First-principles data

At the DFT-r2SCAN level, a film of Ho on Ga2AsP (110) shows an interface energy per unit area of -2.96 J/m^2. According to DFT-r2SCAN, a film of Sm on InGaP2 (110) has an interface energy per unit area of -3.25 J/m^2. According to DFT-r2SCAN, a film of Ag on BAs (001) has an interface energy per unit area of 0.813 J/m^2. According to DFT-r2SCAN, a film of TiCu on Ga2AsSb (001) has an interface energy per unit area of -0.13 J/m^2. According to DFT-r2SCAN, a film of VIr3 on 4H-SiC (0001) has an interface energy per unit area of 1.23 J/m^2. At the DFT-r2SCAN level, ScB2 on GaN(10-10) shows an interface energy per unit area of 0.24 J/m^2. At the DFT-r2SCAN level, a film of Pt2Ga3 on GaP (110) shows an interface energy per unit area of 1.00 J/m^2. According to DFT-r2SCAN, a film of TaSi2 on Ge (001) has an interface energy per unit area of 1.58 J/m^2. According to DFT-r2SCAN, a film of ZrN on ZnSe (001) has an interface energy per unit area of 0.789 J/m^2. At the DFT-r2SCAN level, a film of Re on Ga2AsSb (001) shows an interface energy per unit area of 1.40 J/m^2. According to DFT-r2SCAN, a film of RhPb2 on AlGaN2 (0001) has an interface energy per unit area of 1.61 J/m^2. At the DFT-r2SCAN level, Au3Cu on GaAs(110) shows an interface energy per unit area of 0.70 J/m^2. At the DFT-r2SCAN level, a film of Ti5Si3 on GaP (001) shows an interface energy per unit area of 0.26 J/m^2. At the DFT-r2SCAN level, ZrB12 on ZnO(000-1) shows an interface energy per unit area of -0.49 J/m^2. At the DFT-r2SCAN level, a film of Pb on ZnSe (110) shows an interface energy per unit area of 0.30 J/m^2. At the DFT-r2SCAN level, a film of Gd3Si5 on Si (110), with interfacial Ca shows an interface energy per unit area of 0.47 J/m^2. According to DFT-r2SCAN, a film of Cu on GaP (110) has an interface energy per unit area of 1.10 J/m^2. According to DFT-r2SCAN, InBi on InAlP2(001) has an interface energy per unit area of 0.46 J/m^2. According to DFT-r2SCAN, a film of NbSi2 on AlGaAs2 (001) has an interface energy per unit area of 1.50 J/m^2. According to DFT-r2SCAN, LaC2 on Si(110) has an interface energy per unit area of 0.71 J/m^2. According to DFT-r2SCAN, a film of Ru2Si on Ga2AsSb (001) has an interface energy per unit area of 0.762 J/m^2. At the DFT-r2SCAN level, a film of Mg on GaN (000-1) shows an interface energy per unit area of -1.03 J/m^2. According to DFT-r2SCAN, a film of Mo3Si on InAlP2 (110) has an interface energy per unit area of 1.56 J/m^2. At the DFT-r2SCAN level, NbB2 on In2AsP(110) shows an interface energy per unit area of 1.37 J/m^2. According to DFT-r2SCAN, a film of YSn3 on AlGaN2 (10-10) has an interface energy per unit area of 0.53 J/m^2. At the DFT-r2SCAN level, V3Si on GaP(110) shows an interface energy per unit area of 0.762 J/m^2.